Computed values

[r2SCAN meta-GGA] tetragonal MgRu in P4/mmm (remark: the magnetic order is undecided): maximum atomic magnetic moment μ_max = 1.37 Bohr magnetons, saturation magnetic polarisation Js = 0.00 T, magnitude of the spin polarization at the Fermi level = 0.00 %, ferromagnetic stabilization energy relative to the lowest competing magnetic order = -2.9 meV per magnetic atom
[r2SCAN meta-GGA] cubic Na3Co4As4 in I-43m: maximum atomic magnetic moment μ_max = 1.00 Bohr magnetons, saturation magnetic polarisation Js = 0.00 T, magnitude of the spin polarization at the Fermi level = 0.00 %, ferromagnetic stabilization energy relative to the lowest competing magnetic order = -20 meV per magnetic atom